crystal; space group; theory; result
FeCo2Pt5Ni2; P4/mmm; EAM (force field); unit-cell volume (Z = 1) 127.6 Å³
Li2NiO2; Cmc2_1; r²SCAN+U; unit-cell volume (40 atoms) 338.8 Å³
Bi2O2Se; I4/mmm; HSE06+D3; unit cell volume (10 atoms) 175.9 Å³
MgLaAgSi2; I-4m2; MACE-MPA-0 (machine-learned potential); cell volume V (10 atoms) 204.6 Å³
Ga3Sb3N4As2; Cm; PET-OMat-S (machine-learned potential); "cell volume 446.7 Å³; number of atoms in the cell 24"
AgHgSbSe3; Cmc2_1; r²SCAN+rVV10; unit cell volume (24 atoms) 627.6 Å³
Ta2IrNi8; C2/m; MACE-MPA-0 (machine-learned potential); "conventional cell volume 273.5 Å³; number of atoms in the cell 22"
Cs6MgO4; P63mc; r²SCAN+rVV10; "cell volume V 548.7 Å³; number of atoms in the cell 22"
SrCaTi2O6; I-42m; DFT-PBE; "conventional cell volume 237.5 Å³; number of formula units Z 2; volume per atom 11.87 Å³"
AlTaSe4; I4_1md; DFT-PBEsol; unit cell volume (Z = 4) 547.1 Å³
SiGeCl4; Pmn2_1; PET-OMat-S+D3(BJ) (machine-learned potential); "cell volume 345.0 Å³; number of formula units Z 2"
GeS; P2_13; r²SCAN+rVV10; "cell volume 179.3 Å³; number of formula units Z 4"
CoTiCl6; R-3; SevenNet-l3i5 (machine-learned potential); "conventional cell volume (hexagonal axes) 543.7 Å³; number of formula units Z 3"
CsAg3O4; P4/mmm; DFT-r2SCAN; "volume of the unit cell 160.1 Å³; number of atoms in the cell 8; volume per atom 20.01 Å³"
NaLiTaNbO6; R3; MACE-MPA-0 (machine-learned potential); "cell volume V (hexagonal axes) 354.8 Å³; number of formula units Z 3"
AgCuO4; Imma; DFT-PBE; "volume of the conventional unit cell 322.7 Å³; number of formula units Z 4; volume per atom 13.45 Å³"
chalcopyrite AgAlSe2; -; DFT-PBEsol; "unit cell volume 384.8 Å³; number of atoms in the cell 16"
FrRbO4; C2/m; r²SCAN+D3(BJ)-ATM; "unit cell volume 253.6 Å³; number of formula units Z 2; volume per atom 21.13 Å³"
marcasite-type FeSe2; Pnnm; DFT-PBEsol; unit cell volume (6 atoms) 95.26 Å³
LaGa6; P4/mmm; DFT-HSE06; "unit-cell volume 143.3 Å³; number of formula units Z 1"
Ti8C5; R-3m; DFT-r2SCAN; unit-cell volume (hexagonal axes, Z = 3) 482.0 Å³
La4BiSb; Fmm2; DFT-PBE; cell volume (24 atoms) 808.6 Å³
Zr2Ni2Ga; P4/mbm; DFT-r2SCAN; "volume of the unit cell 160.5 Å³; number of atoms in the cell 10; volume per atom 16.05 Å³"
RhV3Te8; C2/m; r²SCAN+rVV10; volume of the unit cell (Z = 4) 1244 Å³